DFT results

r2SCAN with spin–orbit coupling gives holes in ZnSnAs2 in P-4m2 (remark: The undoped crystal's own electrons and holes change the coefficient by 10 μV/K or more up to 10¹⁸ per cm³ at 300 K, up to 10¹⁹ at 600 K and up to 10²⁰ at 900 K, and the second set's often at heavier doping and lower temperature too. Those values, of which some even have their sign reversed, hang on the gap, and on giving electrons and holes the same relaxation time. r2SCAN usually makes a gap too narrow. HSE06 gives these bands a gap of 0.42 eV) a 300 K Seebeck coefficient when doped to 1e+18 carriers per cubic centimeter of 280 μV K⁻¹, a 300 K Seebeck coefficient when doped to 1e+19 carriers per cubic centimeter of 213 μV K⁻¹, a 300 K Seebeck coefficient when doped to 1e+20 carriers per cubic centimeter of 98 μV K⁻¹ and a 300 K Seebeck coefficient when doped to 1e+21 carriers per cubic centimeter of 38 μV K⁻¹.